Simulation summary

| Crystal | Symmetry | Functional | Result |
|---|---|---|---|
| Sc5O6 | C2/m, monoclinic | DFT (r2SCAN) | conventional cell volume 253.4 Å³; number of atoms in the cell 22; volume per atom 11.52 Å³ |
| LaAuIn | Pnma, orthorhombic | DFT (r2SCAN) | conventional cell volume 307.7 Å³; number of formula units Z 4; volume per atom 25.64 Å³ |
| NbW4MoC6 | P-6m2 | DFT (PBE) | conventional cell volume 128.2 Å³; number of atoms in the cell 12 |
| ZrAgZn | P63/mmc | DFT (r2SCAN) | conventional cell volume (6 atoms) 105.8 Å³ |
| VRuCoGa | P4mm, tetragonal | mBEEF | conventional cell volume (Z = 1) 50.40 Å³; volume per atom 12.60 Å³ |
| α-tin selenide | - | DFT (PBEsol) | conventional cell volume (Z = 4) 207.1 Å³ |
| SrGaH5 | Pnma, orthorhombic | DFT (r2SCAN) | conventional cell volume 352.5 Å³; number of atoms in the cell 28 |
| AgCl2 | P-1 | r²SCAN+rVV10 | conventional cell volume 283.7 Å³; number of atoms in the cell 12 |
| V2CuRuNi2Ga2 | C222, orthorhombic | SG4 | conventional cell volume (Z = 2) 198.2 Å³ |
| MgY2SiO6 | I4/m, tetragonal | SevenNet-0 (machine-learned potential) | conventional cell volume 210.9 Å³; number of atoms in the cell 20 |
| Ba4Ag3Ge20 | Pm-3n | DFT (PBEsol) | conventional cell volume 1261 Å³; number of formula units Z 2 |
| lanthanum yttrium sulfide | P3m1, trigonal | PET-OMAD-S (machine-learned potential) | conventional cell volume (Z = 1) 121.4 Å³ |
| cadmium iodate | P1, triclinic | DFT (PBEsol) | conventional cell volume 416.3 Å³; number of atoms in the cell 27 |
| La2FeRu2Ni | C2/m, monoclinic | MACE-MPA-0 (machine-learned potential) | conventional cell volume 218.5 Å³; number of formula units Z 2 |
| CaLaPdGa | F-43m | hybrid DFT (HSE06) | conventional cell volume 396.5 Å³; number of atoms in the cell 16 |
| Sn5C3 | P-43m, cubic | DFT (r2SCAN) | conventional cell volume 162.4 Å³; number of atoms in the cell 8 |